Calculated properties

revTPSS predicts that V$_{2}$CAs MAX phase has a unit-cell volume (Z = 2) of 93.04 Å³. LDA gives In4P3Sb (P-43m) a unit cell volume (8 atoms) of 212.6 Å³ and a volume per atom of 26.58 Å³. r2SCAN predicts that Cs$_{3}$LaF$_{6}$ (P-31c, No. 163) has a volume of the conventional unit cell of 573.6 Å³ and a number of atoms in the cell of 20. PBEsol gives Hf$_{2}$Nb$_{2}$VN$_{5}$ (P3m1, No. 156) a conventional cell volume of 106.1 Å³ and a number of atoms in the cell of 10.